Computed values

| crystal | space group | case | method | remark | result | measured |
|---|---|---|---|---|---|---|
| 8H-SiC | P63mc | at 5 GPa | DD-RSH-CAM | - | computed Eg (direct) 4.124 eV | SiC (3C, F-43m) at ambient pressure: smallest direct gap = 5.8 eV (X5v-X1c critical point transition, assigned with band calculation, reflectivity) |
| NiAl(110)/Ti-terminated Ti2SnC(0001) interface | - | - | r2SCAN+rVV10 | - | work of interfacial separation per unit area 4.04 J m-2; work of adhesion (limited to the metal's work of cohesion) 4.00 J m-2; contact angle θ 0 degrees; interlayer distance at the interface 2.30 Å | - |
| tetragonal Y4Ir3Au | P4/mmm | at 6 GPa | vdW-DF | doubtful | electronic DOS in a window of about ±0.2 eV centered on the Fermi energy 0.424 states/eV per atom | - |
| Cu2CdSiSe4 | Pc | - | DFT-HSE06 | - | computed electronic band gap 1.69 eV | - |
| Pt2Cu3 | C2/m | - | DFT-r2SCAN | - | imaginary part of the dielectric constant due to interband transitions at 3 eV 12; imaginary part of the dielectric constant due to interband transitions at 5 eV 5.2 | - |
| orthorhombic Ti5B6 | Cmmm | - | DFT-r2SCAN | without LO-TO splitting | highest Γ-point phonon frequency 839 cm-1 | - |
| BaZn(SeO4)2 | R-3 | - | DFT-r2SCAN | - | cell volume per atom 13.8 Å³ per atom | - |
| orthorhombic La6Au5Sn | Cmmm | - | DFT-r2SCAN | - | CIELAB lightness L* 80; color coordinate a* 2; yellowness (b*) 8; metric chroma C*ab 8 | - |
| amorphous SbSeS (atomic ratio Sb:Se:S = 5:50:45) | - | - | r2SCAN+rVV10 | a learned potential made the glass | mass per unit volume 3.381 g cm⁻³; elastic modulus (E) 10.6 GPa; ⟨CN⟩ 2.06; average bond length d_avg 2.270 Å; ΔE_form 0.0817 eV per atom | - |
| SmCr2Si2 | I4/mmm | double counting: fixed, bands: r2scan, kelvin: 600 | r2SCAN+DMFT at 600 K with a fixed double counting, paramagnetic | 4f levels left out; 4f moments left out | DMFT bandgap Eg in the PM phase 0.0 eV; maximum persistent local magnetic moment along one axis in the paramagnetic state (DMFT) 0.97 μ_B; maximum DMFT instantaneous local moment √⟨m_z²⟩ 2.19 μ_B | - |
| monoclinic NaMnTiS4 | P2/m | - | DFT-HSE06 | - | computed electronic band gap 0.00 eV | - |
| cubic GaN(110)/half-Heusler LiZnP(110) interface | - | - | r2SCAN+rVV10 with HSE06 band edges | - | valence band step from LiZnP to GaN -1.75 eV; conduction band step from LiZnP to GaN -0.596 eV | - |